Simulation summary

Q: What does PET-OMAD-S (machine-learned potential) give for Mg2PbSiPAs3 (P1)?
A: The cell volume is 202.8 Å³, the number of formula units Z is 1 and the volume per atom is 25.36 Å³.

Q: What does PET-OMat-S (machine-learned potential) give for Mn3MgC (Pm-3m)?
A: The cell volume is 58.89 Å³ and the number of atoms in the cell is 5.

Task: estimate the HSE06 result for rhombohedral lunar caustic (R-3c, No. 167).
Answer: cell volume (hexagonal axes) 418.4 Å³, number of atoms in the cell 30 and volume per atom 13.95 Å³

Task: estimate the r2SCAN result for tetragonal NaMnN2 (I-42d, No. 122).
Answer: cell volume 203.7 Å³, number of formula units Z 4 and volume per atom 12.73 Å³

Task: estimate the r2SCAN result for triclinic K3NS2O6·H2O (P-1, No. 2).
Answer: cell volume 417.3 Å³, number of atoms in the cell 30 and volume per atom 13.91 Å³

Task: estimate the r2SCAN result for trigonal Hf2N2Te (P-3m1, No. 164).
Answer: cell volume (5 atoms) 81.75 Å³

Q: What does vdW-DF3-opt2 give for hexagonal NaBaSb (P-62m, No. 189)?
A: The cell volume (Z = 3) is 310.7 Å³.

Q: What does PBEsol give for HfSi (F-43m)?
A: The cell volume (8 atoms) is 214.5 Å³.

Task: estimate the r2SCAN+rVV10 result for monoclinic bismuth nickel oxide (P2_1/c, No. 14).
Answer: cell volume 222.0 Å³, number of formula units Z 4 and volume per atom 11.10 Å³

Task: estimate the MACE-MPA-0 (machine-learned potential) result for B2AlSb3 (P3m1).
Answer: cell volume (12 atoms) 261.8 Å³

Task: estimate the TM result for alpha-titanium.
Answer: cell volume (2 atoms) 34.29 Å³

Q: What does optB86b-vdW give for rhombohedral SnGeS2 (R3m, No. 160)?
A: The cell volume (hexagonal axes, 12 atoms) is 267.4 Å³ and the volume per atom is 22.28 Å³.

Task: estimate the HSE06 result for tetragonal Cs2HfBr5I (I4mm, No. 107).
Answer: cell volume 719.7 Å³ and number of atoms in the cell 18

Q: What does HSE06 give for rhombohedral Pb3Nb2O8 (R-3m, No. 166)?
A: The cell volume (hexagonal axes) is 636.3 Å³, the number of atoms in the cell is 39 and the volume per atom is 16.32 Å³.

Task: estimate the r2SCAN result for monoclinic SnV6O8F6 (C2/m, No. 12).
Answer: cell volume 538.0 Å³ and number of atoms in the cell 42

Q: What does PBEsol give for cubic NbRu2Ag (Fm-3m, No. 225)?
A: The cell volume (Z = 4) is 243.5 Å³.

Q: What does r2SCAN+rVV10 give for Pr2TeSe2 (I-42d)?
A: The cell volume (80 atoms) is 2317 Å³.

Task: estimate the SCAN result for cubic SbNa3.
Answer: cell volume (Z = 4) 412.3 Å³

Q: What does r2SCAN give for trigonal SrGa2Ge2 (P-3m1, No. 164)?
A: The cell volume (5 atoms) is 116.1 Å³.

Task: estimate the r2SCAN result for monoclinic Ba5Pt3 (C2/m, No. 12).
Answer: cell volume (Z = 4) 1128 Å³ and volume per atom 35.26 Å³

Task: estimate the r2SCAN result for orthorhombic Cs4U2V2O13 (Pmmn, No. 59).
Answer: cell volume 829.9 Å³ and number of atoms in the cell 42

Q: What does r2SCAN+U+rVV10 give for monoclinic TlMoHBr6 (C2, No. 5)?
A: The cell volume (18 atoms) is 536.0 Å³.

Task: estimate the PET-OMat-S (machine-learned potential) result for tetragonal Nb2CN (P4/mmm, No. 123).
Answer: cell volume (Z = 1) 45.00 Å³

Task: estimate the r2SCAN result for rhombohedral Pb3Be2S5 (R-3m, No. 166).
Answer: cell volume (hexagonal axes, 30 atoms) 609.6 Å³